We ran DFT (r2SCAN) on KEuPd4 in F-43m and found that its magnetic moment is 6.73 μB/formula unit.
We ran DFT-PBEsol on NiCu5 in No. 187 and found that its net magnetic moment is 0.08 μB/formula unit.
We ran hybrid DFT (HSE06) on AlZnSbTe in No. 160 and found that its magnetic moment is 0.00 μB per formula unit.
We ran hybrid DFT (HSE06) on Y7Ta9O33 in Cm and found that its magnetic moment is 0.00 μB/formula unit.
We ran r2SCAN+rVV10 on Ba6Zn2Ga in I4/mmm (remark: the magnetic order is undecided) and found that its net magnetic moment per f.u. is 0.17 μB.
When cesium silver bismuth bromide double perovskite is calculated with DFT (r2SCAN), the net magnetic moment per f.u. is 0.00 μB.
We ran HSEsol on Ba2(SO4)2·H2O in P31 and found that its total magnetic moment per formula unit is 0.00 μB.
When Ba8Sr7WO32 in No. 1 is calculated with DFT (r2SCAN), the net magnetic moment per f.u. is 0.00 μB.